## C₁₀H₁₂N₂O₂S (P1̄)
r2SCAN+rVV10 results
conduction-band effective mass: 5.60 m0

## La₂NiCuGe₂ (P6̄m2)
PBEsol results
electronic density of states near the Fermi level (within about 0.2 eV): 0.657 states/eV per atom
isotropic shear modulus μ (Hill approximation): 36.59 GPa
Young's modulus (Voigt–Reuss–Hill average): 96.68 GPa
elastic stiffness c11: 146.4 GPa
elastic stiffness c12: 82.53 GPa
elastic stiffness c13: 62.01 GPa

## RuCo₅Cu₂ (Immm), +3% shear strain between [001] and [100]
PBEsol+DMFT results
largest long-lived d-shell local moment in the paramagnetic state: 1.003 μB
largest instantaneous d-shell moment m_inst: 1.681 μB
quasiparticle mass enhancement: 2.542

## Cs₄PaU₃S₁₂ (Im3̄m)
r2SCAN+rVV10 results
ΔE_f: -1.7 eV per atom

## xenotime-type holmium arsenate, point defect Asᵢ, in the growth that favours it most
r2SCAN with HSE06 band edges results
defect formation energy ΔH_D,q (q = -1, E_F = E_V): 9.71 eV

## ordered K₁.₅Li₀.₅PaSe₃ (C2/m)
r2SCAN+rVV10 results
average Bader volume per K atom: 21.4 Å³
average Bader volume per Li atom: 4.5 Å³
average Bader volume per Pa atom: 21.6 Å³
average Bader volume per Se atom: 39.7 Å³

## Ta₅Cd₂C₃ (R3̄m)
r2SCAN results
electronic density of states near the Fermi level (within about 0.2 eV): 0.390 states/eV per atom

## Ca₂CuAu (P2₁/m)
r2SCAN results
calculated E_g (with SOC): 0.00 eV

## Y₄IrAg₃(110) surface (P4/mmm), 4.9 Å film
r2SCAN results
electronic density of states near the Fermi level (within about 0.2 eV): 0.766 states/eV per atom

## ordered YTe₀.₇₅Se₀.₂₅ (R3̄m)
r2SCAN+rVV10 results
wavelength of the dip in R(λ): 440 nm
reflectance R(λ_dip): 13 %

## LaNiBi (F4̄3m)
r2SCAN results
calculated E_g^dir: 0.89 eV
calculated E_g (with SOC): 0.39 eV

## CaNiAs (P6₃/mmc)
r2SCAN results
net spin moment: 0.1 Bohr magnetons per atom

## Sc₅Co₄Ga (P4/mmm)
r2SCAN results
mean atomic volume: 16 Å³ per atom

## Sr3VN3 (Cmcm), at 600 K
r2SCAN results
third- to second-order force ratio F_3/F_2 in percent at classical thermal displacements: 22
percentage contribution of four-phonon processes to the scattering of heat-carrying phonons: 19
coherence contribution to lattice thermal conductivity in percent: 15

## Y₂Pt₉Al (Cmmm)
r2SCAN results
remark: metallic, and in good metals electrons carry most of the heat
bulk-to-shear modulus ratio: 2.73
longitudinal sound velocity v_L: 4.37 km s⁻¹
transverse sound velocity: 2.17 km s⁻¹
Debye velocity: 2.43 km s⁻¹
Debye temp.: 277 K
minimum lattice thermal conductivity: 0.71 W/(m·K)

## Y₂Zr₄In₃N₃ (C2/c)
r2SCAN results
g(E_F): 0.30 per eV per atom